compound & space group & method & elastic shear modulus [GPa] & modulus of elasticity in tension [GPa] \\
\hline
PtCuGa & Imm2 & r2SCAN & 42.9 & 119 \\